Calculated properties

We ran DFT (PBEsol) on Ba2YMn3O7 (Pmmm) and found that its total magnetic moment per formula unit is 0.00 μB.
We ran DFT (r2SCAN) on Nb4CrMn3 (P4/mmm) (remark: another spin order may be lower) and found that its total magnetic moment is 3.03 μB/formula unit.
When Be4AlSi2C4N (P3m1) is calculated with DFT (r2SCAN), the net magnetic moment is 0.00 μB per formula unit.
We ran DFT (r2SCAN) on Sr3Ni6Sb4As2 (Immm) and found that its total magnetic moment is 0.00 μB/formula unit.
When Ga₂GeO₅ (C2/m) is calculated with DFT (r2SCAN), the magnetic moment per formula unit is 0.00 μB.
When Pb7Ni8GaI8O48 (P1) is calculated with hybrid DFT (HSE06) (remark: the magnetic order is undecided), the total magnetic moment is 7.00 μB/formula unit.
When MgGa₂Se₄ (I4̄) is calculated with DFT (PBE), the net moment is 0.00 μB/formula unit.
We ran DFT (PBEsol) on FeNi5Pd (Imm2) (remark: another spin order may be lower) and found that its net magnetic moment per formula unit is 6.18 μB.
We ran r2SCAN+U on Cs₂MgMnF₆ (P4/mmm) and found that its net magnetic moment is 0.00 μB per formula unit.
We ran r2SCANh on SrBi₂O₆ (P3̄1m) and found that its total spin moment is 0.00 μB/formula unit.
When SrSnO₃ (Imma) is calculated with DFT (r2SCAN), the magnetic moment is 0.00 μB per formula unit.
When PtGeTe (P2₁3) is calculated with DFT (r2SCAN), the total magnetic moment per formula unit is 0.00 μB.
We ran AM05 on Sr₂VReO₆ (Fm3̄m) and found that its magnetic moment per formula unit is 0.00 μB.
When Ti₂NiAl₃ (P6₃/mmc) is calculated with DFT (r2SCAN), the net magnetic moment per formula unit is 2.55 μB.
When PbF₄ (F222) is calculated with DFT (PBE), the total magnetic moment is 0.00 μB per formula unit.
We ran DFT (r2SCAN) on CsRe(PO₄)₂ (P3̄) (remark: the magnetic order is undecided) and found that its net magnetic moment per formula unit is 0.00 μB.
We ran PBEsol+U on MnGeO₃ (R3c) (remark: not the ground state) and found that its total spin moment per formula unit is 5.0 μB.
We ran r2SCAN+rVV10 on Al₂Se₃ (Pnma) and found that its magnetic moment is 0.00 μB/formula unit.
When AlOsO₄ (I4₁md) is calculated with DFT (r2SCAN), the magnetic moment per formula unit is 0.00 μB.
We ran DFT (r2SCAN) on L10 FePd (P4/mmm) and found that its total magnetic moment per formula unit is 3.49 μB.
We ran HSEsol on NaMnAsO4 (I-4) (remark: another spin order may be lower) and found that its net moment is 5.00 μB/formula unit.
When Y3Rh2Au3 (P4/mmm) is calculated with DFT (r2SCAN), the magnetic moment per formula unit is 0.00 μB.
We ran DFT (r2SCAN) on V₂Pd₈Ge (Immm) and found that its magnetic moment is 0.00 μB per formula unit.
We ran DFT (r2SCAN) on Bi₂Cu(SeO₃)₄ (P2₁/c) and found that its magnetic moment per formula unit is 0.00 μB.